Sn2FrCl5 in I4/mcm was studied in r2SCAN+rVV10, where its in-plane (ab) hole effective mass equals 2.5 m₀ and its m*h,∥c equals 8.5 m₀.
CuSiAsS in R3m was studied in r2SCAN, where its dimensionless Fröhlich coupling strength for electrons equals 0.112, its binding energy of the electron polaron equals 4.9 meV, its electron-polaron mass m_pol equals 0.27 m₀, its Fröhlich coupling constant α for holes equals 0.149, its E_bind of the hole polaron equals 6.6 meV and its polaron mass for holes equals 0.61 m₀.
an amorphous SiO2/HfO2 stack with an oxide layer whose cations are 75% rubidium and 25% niobium was studied in r2SCAN (remark: a learned potential made the glass), where its thickness increment Δt equals 3.03 Å and its E_form per cation w.r.t. crystalline oxide equals -1.63 eV.
Y4Al4O11 in P1 was studied in r2SCAN, where its K0 equals 186 GPa.
Within PBEsol, Hf4Ba5O13 in I4/mmm is found to have an electron band mass of 0.48 m₀.
CoK3O3 in P6_3/m was studied in r2SCAN+U, where its Curie temperature equals 10 K, its magnetic ordering temperature in the mean-field approximation equals 15 K, its Weiss constant θ equals 15 K, its energy span of the magnon dispersion equals 4.4 meV, its spin wave stiffness D equals 8.0 meV Å² and its micromagnetic exchange constant equals 0.09 pJ/m.
Within r2SCAN+rVV10, SnLiRbS2 in C2/m is found to have an E_form of -1.10 eV atom⁻¹.
Within r2SCAN shifted to the HSE06 gap, CuKRb2F6 in I4/m is found to have a photon energy at which the direct absorption coefficient reaches 1 μm⁻¹ of 4.38 eV, a calculated E_onset − Eg of 0.00 eV, a photon energy at which the direct absorption coefficient reaches 10 μm⁻¹ of 4.41 eV, an α_dir(589 nm) of 0.00 per μm and a theoretical maximum power conversion efficiency of a 0.5 μm thick solar cell from direct absorption of 0.0 %.
Within r2SCAN with HSE06 band edges, a film of Sb on BeTe(001) (remark: this method failed a lab check: a barrier's change between two contacts on one III–V crystal; this method failed a lab check: a barrier's change between two nitrides or other such compounds on Si or Ge) is found to have a Schottky barrier to the conduction band of 1.96 eV and a Schottky barrier to the valence band of 0.45 eV.
Within r2SCAN, IrAsS in Pca2_1 is found to have a stiffness matrix element C44 of 102 GPa, a stiffness matrix element C55 of 99.0 GPa and a stiffness matrix element C66 of 102 GPa.
Within HSE06, SnAgPd2 in Fm-3m is found to have a cell volume per atom of 16.7 A^3/atom.
Within r2SCAN, PdY2CaO6 in P2_1/c is found to have a stiffness matrix element C44 of 67.0 GPa, a stiffness matrix element C55 of 44.1 GPa, a stiffness matrix element C66 of 87.6 GPa, a stiffness matrix element C15 of 8.3 GPa, a stiffness matrix element C25 of 30.6 GPa and a stiffness matrix element C35 of -0.8 GPa.
InNbTi2 in Cmcm was studied in r2SCAN, where its ε2^inter(0.5 eV) equals 85, its ε2^inter(0.75 eV) equals 56, its ε2^inter(1 eV) equals 35, its ε2^inter(1.25 eV) equals 31, its ε2^inter(1.5 eV) equals 25 and its ε2^inter(2 eV) equals 21.
WMoSe2S2 in P-6m2 was studied in r2SCAN+rVV10, where its energy relative to competing phases equals 45 meV per atom and its cohesive energy equals 5.10 eV atom⁻¹.
Within r2SCAN, Cu2CeLi2S4 in C2/m is found to have an E above hull of 41 meV per atom, a cohesive energy of 4.23 eV atom⁻¹ and a volumetric mass density of 3.99 g/cc.
ZrCoRbS3 in P2_1/m was studied in r2SCAN, where its E above hull equals 0.0 meV per atom, its cohesive energy equals 4.78 eV atom⁻¹ and its volumetric mass density equals 3.90 g/cc.